formula  symmetry  theory  result
BeZn3SeS3  R3m  DFT-PBEsol  unit-cell volume (hexagonal axes, Z = 3) 445.8 Å³; volume per atom 18.57 Å³
monoclinic MgHg2Se3  Cc, No. 9  r2SCAN+rVV10  volume of the unit cell 670.6 Å³; number of atoms in the cell 24
C6H9InF3NO  P21/c  vdW-DF-C09  cell volume (84 atoms) 812.8 Å³; volume per atom 9.676 Å³
TlMnCl3  Pnma  r2SCAN+U+rVV10  volume of the unit cell 492.4 Å³; number of formula units Z 4
orthorhombic Hg3S2Te  Imm2, No. 44  DFT-PBEsol  volume of the unit cell (Z = 2) 337.6 Å³
tetragonal PbCu16Be7Ge8Te32  P-4, No. 81  HSEsol  unit-cell volume 1649 Å³; number of formula units Z 1; volume per atom 25.76 Å³
AgAl5S8  F-43m  r2SCAN+rVV10  unit cell volume (56 atoms) 1028 Å³
orthorhombic PtNi3  Pmmm, No. 47  EAM (force field)  unit-cell volume (4 atoms) 46.01 Å³
tetragonal TaAgZnIn  P4mm, No. 99  DFT (LDA)  volume of the unit cell 65.82 Å³; number of formula units Z 1
tetragonal lanthanum niobate  P-4m2, No. 115  AM05  unit cell volume (Z = 1) 74.14 Å³
CrSb2F12  P-1  rev-vdW-DF2  unit-cell volume 202.9 Å³; number of atoms in the cell 15
tetragonal Ba2CaNBi  P4/mmm, No. 123  SevenNet-0 (machine-learned potential)  volume of the unit cell (Z = 1) 160.3 Å³; volume per atom 32.06 Å³